{"compound": "rhombohedral Cu3Ta4O12", "space_group": "R32", "method": "r2SCAN meta-GGA", "density [g/cm^3]": 8.41, "energy above the convex hull of competing phases [meV/atom]": 65, "cohesive energy Ec [eV atom⁻¹]": 6.46, "Fermi-level density of states [per eV per atom]": 0.34}
{"compound": "monoclinic LaMnOSe2", "space_group": "C2/m", "method": "r2SCAN meta-GGA", "density [g/cm^3]": 6.25}
{"compound": "glassy Sn–Zn–Ga–O (15.1 at.% Sn, 13.5 at.% Zn, 11.1 at.% Ga and 60.3 at.% O)", "method": "r2SCAN+rVV10", "remark": "a learned potential made the glass", "density [g/cm^3]": 6.048, "Young's modulus [GPa]": 114.846, "cation coordination number (mean)": 5.089, "average bond length [Å]": 2.006, "energy of formation [eV atom⁻¹]": -1.775}
{"compound": "tetragonal Sr2CuAu3Ge4", "space_group": "P-4m2", "method": "r2SCAN meta-GGA", "density [g/cm^3]": 8.93}